{"formula": "P2Pd4SbSr", "sg": "P4/mmm", "xc": "DFT-r2SCAN", "electrons per atom (filled shells, P 3p)": 3.8, "band centre from the Fermi level (filled shells, P 3p) [eV]": -4.27}
{"formula": "CuLa3N", "sg": "P4/mbm", "xc": "r2SCAN+rVV10", "electrons per atom (filled shells, La 5d)": 2.0, "band centre from the Fermi level (filled shells, La 5d) [eV]": -1.63, "electrons per atom (filled shells, La 4f)": 0.2, "band centre from the Fermi level (filled shells, La 4f) [eV]": -1.97, "electrons per atom (filled shells, Cu 3d)": 9.7, "band centre from the Fermi level (filled shells, Cu 3d) [eV]": -2.77}
{"formula": "CrCuO8P2", "sg": "P21/m", "xc": "r2SCAN+U", "electrons per atom (filled shells, Cu 3d)": 9.1, "band centre from the valence band top (filled shells, Cu 3d) [eV]": -3.35, "electrons per atom (filled shells, Cr 3d)": 3.9, "band centre from the valence band top (filled shells, Cr 3d) [eV]": -3.27, "electrons per atom (filled shells, P 3p)": 1.0, "band centre from the valence band top (filled shells, P 3p) [eV]": -5.64}
{"formula": "CoF2", "sg": "P42/mnm", "xc": "r2SCAN+U", "electrons per atom (filled shells, Co 3d)": 7.1, "band centre from the valence band top (filled shells, Co 3d) [eV]": -2.16, "electrons per atom (filled shells, F 2p)": 5.7, "band centre from the valence band top (filled shells, F 2p) [eV]": -4.24}
{"formula": "Zr3Cu4Si2", "sg": "P-62m", "xc": "DFT-r2SCAN", "electrons per atom (filled shells, Zr 4d)": 3.3, "band centre from the Fermi level (filled shells, Zr 4d) [eV]": -2.47, "electrons per atom (filled shells, Cu 3d)": 9.7, "band centre from the Fermi level (filled shells, Cu 3d) [eV]": -3.47, "electrons per atom (filled shells, Si 3p)": 3.2, "band centre from the Fermi level (filled shells, Si 3p) [eV]": -3.31}
{"formula": "Cu2InIr", "sg": "P4/mmm", "xc": "DFT-r2SCAN", "electrons per atom (filled shells, In 5p)": 2.4, "band centre from the Fermi level (filled shells, In 5p) [eV]": -4.39}
{"formula": "FePt9Ti2", "sg": "P4/mmm", "xc": "DFT-r2SCAN", "electrons per atom (filled shells, Ti 3d)": 2.7, "band centre from the Fermi level (filled shells, Ti 3d) [eV]": -3.25, "electrons per atom (filled shells, Fe 3d)": 6.3, "band centre from the Fermi level (filled shells, Fe 3d) [eV]": -4.42, "electrons per atom (filled shells, Pt 5d)": 9.0, "band centre from the Fermi level (filled shells, Pt 5d) [eV]": -3.87}
{"formula": "As4NiPd3Ti2Zr", "sg": "Pm", "xc": "DFT-r2SCAN", "electrons per atom (filled shells, Pd 4d)": 9.1, "band centre from the Fermi level (filled shells, Pd 4d) [eV]": -3.92, "electrons per atom (filled shells, As 4s)": 1.6, "band centre from the Fermi level (filled shells, As 4s) [eV]": -12.10, "electrons per atom (filled shells, As 4p)": 3.8, "band centre from the Fermi level (filled shells, As 4p) [eV]": -4.22}
{"formula": "YbPdIn2", "sg": "Cmcm", "xc": "DFT-r2SCAN", "electrons per atom (filled shells, Yb 5d)": 1.7, "band centre from the Fermi level (filled shells, Yb 5d) [eV]": -3.38, "electrons per atom (filled shells, Yb 4f)": 13.8, "band centre from the Fermi level (filled shells, Yb 4f) [eV]": -0.27, "electrons per atom (filled shells, Pd 4d)": 9.3, "band centre from the Fermi level (filled shells, Pd 4d) [eV]": -3.38}
{"formula": "Au5Zn2Al3", "sg": "P-1", "xc": "DFT-r2SCAN", "electrons per atom (filled shells, Au 5d)": 9.7, "band centre from the Fermi level (filled shells, Au 5d) [eV]": -5.37, "electrons per atom (filled shells, Zn 3d)": 10, "band centre from the Fermi level (filled shells, Zn 3d) [eV]": -7.75, "electrons per atom (filled shells, Al 3p)": 2.5, "band centre from the Fermi level (filled shells, Al 3p) [eV]": -4.35}
{"formula": "KPu2Se6Tl3", "sg": "C2/m", "xc": "r2SCAN+rVV10", "electrons per atom (filled shells, Pu 5f)": 5.1, "band centre from the valence band top (filled shells, Pu 5f) [eV]": -1.48, "electrons per atom (filled shells, Se 4p)": 4.5, "band centre from the valence band top (filled shells, Se 4p) [eV]": -2.11}
{"formula": "Ag2Si2Sr", "sg": "I4/mmm", "xc": "DFT-r2SCAN", "electrons per atom (filled shells, Ag 4d)": 9.8, "band centre from the Fermi level (filled shells, Ag 4d) [eV]": -5.24, "electrons per atom (filled shells, Si 3p)": 3.4, "band centre from the Fermi level (filled shells, Si 3p) [eV]": -2.79}